DFT results

Formula & Symmetry & Functional & Volume of the conventional unit cell (12 atoms) [Å³] \\
\hline
SnGeSi4 & Imm2 & PET-MAD-S 1.6 (machine-learned potential) & 273.6 \\